Simulation summary

Formula & Symmetry & System & Functional & Remark & Result \\
\hline
K6Po2Se & #71 & - & r2SCAN+rVV10 & - & volume 43.8 Å³ per atom \\
sulvanite Cu3NbTe4 & - & iodine-on-tellurium substitution (I(Te)) & r2SCAN+rVV10 with HSE06 band edges & further charges may be stable & zero phonon line (hole capture at charge 0) 1.07 eV; relaxation energy (hole capture at charge 0) 0.08 eV; emission peak if radiative (hole capture at charge 0) 0.99 eV; emission width at 300 K (hole capture at charge 0) 0.15 eV \\
NH6AsO4 & #122 & free carriers (electrons) & HSE06+SOC & - & Seebeck coefficient at 900 K (doping 1e+18 per cm³) -553 μV/K; Seebeck coefficient at 900 K (doping 1e+19 per cm³) -356 μV/K; Seebeck coefficient at 900 K (doping 1e+20 per cm³) -171 μV/K \\
CaFeO(AsO4) & P212121 & - & HSE06 & - & calculated band gap 3.40 eV \\